First-principles data

BaPt2Au4 in I4/mmm by r2SCAN meta-GGA -> computed electronic band gap Eg with SOC included 0.00 eV
MgIn3Bi2 in I41/amd by r2SCAN+rVV10 -> computed electronic band gap Eg with SOC included 0.00 eV
(ScxIn1−x)2Ge2O7 (x = 0.25) in C2/m, randomly substituted solid solution by HSE06 hybrid DFT -> computed electronic band gap Eg with SOC included 4.28 eV, computed bowing constant of the band gap 1.14 eV
MgPtGa2 in Cmcm by r2SCAN meta-GGA -> computed electronic band gap Eg with SOC included 0.00 eV
Bi24V2O41 in P222 by HSE06 hybrid DFT -> computed electronic band gap Eg with SOC included 2.48 eV
LuxSc1−xVO4 (x = 0.625) in I41/amd, randomly substituted solid solution by HSE06 hybrid DFT -> computed electronic band gap Eg with SOC included 4.34 eV, computed bowing constant of the band gap 0.09 eV
Ba16Hf15TeO48 in R3m by HSE06 hybrid DFT -> computed electronic band gap Eg with SOC included 3.36 eV
Y7Co2Te2 in Imm2 by r2SCAN meta-GGA -> computed electronic band gap Eg with SOC included 0.00 eV
TaRhP in P-62m by r2SCAN meta-GGA -> computed electronic band gap Eg with SOC included 0.00 eV; vs experiment: TaRhP (C37 (Co2Si type), Pnma): band gap 0 eV (a metal, no gap)
BxGa1−xP (x = 0.933) in P63mc, randomly substituted solid solution by HSE06 hybrid DFT -> computed electronic band gap Eg with SOC included 1.73 eV, computed minimum direct band gap over the sampled k-points 4.17 eV, computed bowing constant of the band gap 0.85 eV
YScTeS in R3m by r2SCAN meta-GGA -> computed electronic band gap Eg with SOC included 0.00 eV
BaPd2SbAs in I4/mmm by HSE06 hybrid DFT -> computed electronic band gap Eg with SOC included 0.00 eV
Ba2SrAu3 in P-3m1 by r2SCAN meta-GGA -> computed electronic band gap Eg with SOC included 0.00 eV
Ir8In in I4/mmm by r2SCAN meta-GGA -> computed electronic band gap Eg with SOC included 0.00 eV
indium(I) selenide (In2Se) in Pnnm by HSE06 hybrid DFT -> computed electronic band gap Eg with SOC included 0.00 eV
Y6Sb2Te3Se in C2/m by HSE06 hybrid DFT -> computed electronic band gap Eg with SOC included 0.00 eV
Sc5Au4Zn in P4/mmm by r2SCAN meta-GGA -> computed electronic band gap Eg with SOC included 0.00 eV
Y4SbSe3 in I4/mmm by r2SCAN+rVV10 -> computed electronic band gap Eg with SOC included 0.00 eV
Ti5VPt2 in P-4m2 by r2SCAN meta-GGA -> computed electronic band gap Eg with SOC included 0.00 eV
AgAuSbTe3 in P21/m by HSE06 hybrid DFT -> computed electronic band gap Eg with SOC included 0.00 eV
Sr5Ge2Bi2 in Cmce by r2SCAN+rVV10 -> computed electronic band gap Eg with SOC included 0.00 eV
Y2Au2Al in P4/mbm by r2SCAN meta-GGA -> computed electronic band gap Eg with SOC included 0.00 eV
BeTe1−xSx (x = 0.077) in F-43m, randomly substituted solid solution by HSE06 hybrid DFT -> computed electronic band gap Eg with SOC included 2.41 eV, computed bowing constant of the band gap 1.77 eV
CuxAg1−xAlTe2 (x = 0.625) in I-42d, randomly substituted solid solution by HSE06 hybrid DFT -> computed electronic band gap Eg with SOC included 2.02 eV, computed bowing constant of the band gap 0.18 eV
Ta3B2S in P63/mmc by r2SCAN meta-GGA -> computed electronic band gap Eg with SOC included 0.00 eV
zinc tin arsenide (ZnSnAs2) in I-42d by HSE06 hybrid DFT -> computed band-gap energy with spin-orbit effects included 0.67 eV; vs experiment: band gap 0.73 eV (chalcopyrite, 300 K)
SrSnTe3 in Pnma by HSE06 hybrid DFT -> computed electronic band gap Eg with SOC included 0.00 eV
SrZn3Sb3 in R-3 by HSE06 hybrid DFT -> computed electronic band gap Eg with SOC included 0.00 eV
AlRhO3 in R-3c, randomly substituted solid solution by HSE06 hybrid DFT -> computed electronic band gap Eg with SOC included 3.34 eV
YHf3Pd12 in P4/mmm by r2SCAN meta-GGA -> computed electronic band gap Eg with SOC included 0.00 eV
ZnPd2PtO6 in Cmmm by r2SCAN meta-GGA -> computed electronic band gap Eg with SOC included 0.00 eV
Au3SiBi in Pmn21 by HSE06 hybrid DFT -> computed electronic band gap Eg with SOC included 0.00 eV